First-principles data

orthorhombic Fe2IrNi3B6 [Amm2]
functional: DFT-LDA
remark: another spin order may be lower
total spin moment: 2.06 μB/formula unit